Formula & Space group & Theory & Result \\
\hline
TiNbSi4 & #22 & SevenNet-l3i5 (machine-learned potential) & unit cell volume 347.9 Å³; number of formula units Z 4 \\
NbTaGe2 & P4/mmm & DFT-LDA & unit cell volume (4 atoms) 69.40 Å³; volume per atom 17.35 Å³ \\
TaBC & #63 & r2SCAN meta-GGA & unit cell volume 112.2 Å³; number of atoms in the cell 12 \\
HgP & #166 & r2SCAN meta-GGA & unit cell volume (hexagonal axes) 290.0 Å³; number of atoms in the cell 12 \\
RbCr(C2O4)2·2H2O & C2/m & r²SCAN+U & unit cell volume (40 atoms) 490.0 Å³ \\
KNa11Rh6F36 & #146 & r2SCAN meta-GGA & unit cell volume (hexagonal axes) 2114 Å³; number of atoms in the cell 162 \\
wolfram & #229 & DFT (PBEsol) & unit cell volume (2 atoms) 31.39 Å³ \\
CsZnP & #187 & PET-MAD-S 1.6 (machine-learned potential) & unit cell volume 84.09 Å³; number of atoms in the cell 3; volume per atom 28.03 Å³ \\
LaPt2Ni3 & #191 & r2SCAN meta-GGA & unit cell volume (6 atoms) 97.14 Å³ \\
Sc3TaO & #221 & DFT (PBEsol) & unit cell volume (5 atoms) 83.50 Å³ \\
NbV5C3 & #157 & r²SCAN+D3(BJ)+SOC & unit cell volume 100.8 Å³; number of atoms in the cell 9 \\
V2Se3SH2 & #8 & rev-vdW-DF2 & unit cell volume 466.6 Å³; number of atoms in the cell 32 \\
InGa2N2Sb & #44 & DFT (PBEsol) & unit cell volume 204.0 Å³; number of formula units Z 2 \\
paratellurite (tellurium(IV) oxide) & - & DFT (PBEsol) & unit cell volume 173.0 Å³; number of atoms in the cell 12; volume per atom 14.42 Å³ \\
Ga7NSb6 & R3m & DFT (PBE) & unit cell volume (hexagonal axes) 1154 Å³; number of formula units Z 3; volume per atom 27.49 Å³ \\
BaNiPdO4 & Imma & r²SCAN+U & unit cell volume (Z = 4) 387.2 Å³ \\
B4NAs3 & #25 & GFN1-xTB (tight binding) & unit cell volume (Z = 1) 89.68 Å³ \\
Ti4W2Al3C3 & #15 & r2SCAN meta-GGA & unit cell volume 643.7 Å³; number of atoms in the cell 48; volume per atom 13.41 Å³ \\
Mg6CrVO8 & P4/mmm & r2SCAN meta-GGA & unit cell volume (16 atoms) 153.0 Å³; volume per atom 9.560 Å³ \\
Ta3Al2 & P4/mbm & PET-MAD-S 1.6 (machine-learned potential) & unit cell volume (10 atoms) 167.8 Å³ \\
HfNbV2S8 & P2/m & DFT-LDA & unit cell volume 209.2 Å³; number of atoms in the cell 12 \\
Na12O4BrClI2 & #139 & DFT (PBE) & unit cell volume 808.5 Å³; number of formula units Z 2; volume per atom 20.21 Å³ \\
In3BN3P & #156 & DFT (PBEsol) & unit cell volume 116.8 Å³; number of atoms in the cell 8 \\
K2NiF4-type dipotassium tetrafluorozincate & - & r2SCAN meta-GGA & unit cell volume (14 atoms) 213.7 Å³ \\
RuAu & P4/nmm & HSE06 hybrid DFT & unit cell volume (Z = 2) 61.86 Å³ \\
Ni2TiTe2 & P-3m1 & DFT (PBE) & unit cell volume (Z = 1) 109.5 Å³ \\
Cs2MgI2Br2 & #139 & PET-OMAD-S (machine-learned potential) & unit cell volume 543.3 Å³; number of formula units Z 2 \\
YSc2Zr & Amm2 & r2SCAN meta-GGA & unit cell volume (Z = 2) 208.2 Å³; volume per atom 26.03 Å³ \\
bcc cobalt metal & - & DFT-LDA & unit cell volume 20.57 Å³; number of atoms in the cell 2 \\
Al2SbBi & I-42d & DFT (PBEsol) & unit cell volume (Z = 4) 489.7 Å³ \\
InGaSb2 & #21 & DFT (PBEsol) & unit cell volume 595.5 Å³; number of formula units Z 6 \\
ordered Mo0.25W0.75O3 & #6 & r2SCAN meta-GGA & unit cell volume (16 atoms) 224.0 Å³; volume per atom 14.00 Å³ \\